{"formula": "Cs3SbTe3", "sg": "R3m, rhombohedral", "xc": "MGGAC", "calculated band gap [eV]": 1.91}
{"formula": "Y6CN2", "sg": "C2/m, monoclinic", "xc": "r2SCAN", "calculated band gap [eV]": 0.00}
{"formula": "Na2CeUTe4", "sg": "P2/m, monoclinic", "xc": "HSE06", "calculated band gap [eV]": 1.31}
{"formula": "Sr2AuZn", "sg": "R3m, rhombohedral", "xc": "HSEsol", "calculated band gap [eV]": 0.00}